Calculated properties

* lithium ruthenate (No. 12): PBEsol+DMFT at 600 K magnetic-ion character at the poorer band edge in DMFT, set to 0 if gapless or if a wide band determines the gap 0.00 %
* tungsten manganese silicide W2Mn3Si (No. 194): r²SCAN+DMFT at 600 K with a fixed double counting magnetic-ion character at the poorer band edge in DMFT, set to 0 if gapless or if a wide band determines the gap 0.00 %
* Ni-Pd compound Ni2Pd3 (No. 129): PBEsol+DMFT at 600 K with a fixed double counting magnetic-ion character at the poorer band edge in DMFT, set to 0 if gapless or if a wide band determines the gap 0.00 %
* η-carbide Ti3NiAl2C: PBEsol+DMFT at 600 K with a fixed double counting magnetic-ion character at the poorer band edge in DMFT, set to 0 if gapless or if a wide band determines the gap 0.00 %